| formula | space group | functional | layer thickness z_max − z_min from atomic coordinates [Å] | strain ε of the layer when freed from the bulk [%] | centre-to-centre layer separation in the crystal [Å] | shortest interlayer contact [Å] |
|---|---|---|---|---|---|---|
| rhombohedral LuHCl | R-3m | r2SCAN+rVV10 | 5.96 | 0.0 | 8.94 | 3.65 |
| monoclinic Nb2SiSe4 | P21/c | r2SCAN+rVV10 | 3.40 | 0.0 | 6.53 | 3.64 |